{"compound": "CeNiV2O8", "space_group": "P-3m1, No. 164", "method": "r²SCAN+U", "local magnetic moment on Ni [Bohr magnetons]": 1.70}
{"compound": "K2VF6", "space_group": "C2/m, No. 12", "method": "r²SCAN+U", "local magnetic moment on V [Bohr magnetons]": 0.78}
{"compound": "Sr6NiZn", "space_group": "Amm2, No. 38", "method": "r2SCAN", "local magnetic moment on Ni [Bohr magnetons]": 0.07}
{"compound": "CsFeAsF6", "space_group": "C2, No. 5", "method": "r²SCAN+U", "local magnetic moment on Fe [Bohr magnetons]": 3.35}
{"compound": "LaCu3Pd4O12", "space_group": "Im-3", "method": "r²SCAN+U", "local magnetic moment on Cu [Bohr magnetons]": 0.64, "local magnetic moment on Pd [Bohr magnetons]": 0.09, "local magnetic moment on O [Bohr magnetons]": 0.07}
{"compound": "NiTi4(PO4)6", "space_group": "R-3, No. 148", "method": "r²SCAN+U", "local magnetic moment on Ni [Bohr magnetons]": 1.76}
{"compound": "Gd2MgRhO6", "space_group": "P21/c, No. 14", "method": "r2SCAN", "local magnetic moment on Gd [Bohr magnetons]": 6.85, "local magnetic moment on Rh [Bohr magnetons]": -0.50}
{"compound": "NaNiPaTe3", "space_group": "P21/m, No. 11", "method": "r²SCAN+rVV10", "local magnetic moment on Ni [Bohr magnetons]": -0.23, "local magnetic moment on Pa [Bohr magnetons]": 0.30}
{"compound": "MnCr2MoO8", "space_group": "Cmmm, No. 65", "method": "r²SCAN+U", "local magnetic moment on Mn [Bohr magnetons]": 2.83, "local magnetic moment on Cr [Bohr magnetons]": 2.17, "local magnetic moment on Mo [Bohr magnetons]": 0.61}
{"compound": "K3LiMn2Br9", "space_group": "P-3m1", "method": "r²SCAN+U+rVV10", "local magnetic moment on Mn [Bohr magnetons]": 4.29}
{"compound": "CuZn4(TeO3)4Cl2", "space_group": "P-1", "method": "r²SCAN+U", "local magnetic moment on Cu [Bohr magnetons]": 0.70}
{"compound": "NaCuGaF6", "space_group": "C2/c", "method": "r²SCAN+U", "local magnetic moment on Cu [Bohr magnetons]": 0.82}
{"compound": "YNi4Au", "space_group": "F-43m, No. 216", "method": "r2SCAN", "local magnetic moment on Y [Bohr magnetons]": -0.07, "local magnetic moment on Ni [Bohr magnetons]": 0.42}
{"compound": "LaNi4Ag", "space_group": "P-6m2", "method": "r2SCAN", "local magnetic moment on La [Bohr magnetons]": -0.07}
{"compound": "Ca3La2Ag4", "space_group": "P-3m1, No. 164", "method": "r2SCAN", "local magnetic moment on La [Bohr magnetons]": 0.07}
{"compound": "FeCo2Ir", "space_group": "P4/mmm, No. 123", "method": "r2SCAN", "local magnetic moment on Fe [Bohr magnetons]": 3.12, "local magnetic moment on Co [Bohr magnetons]": 2.07, "local magnetic moment on Ir [Bohr magnetons]": 0.74}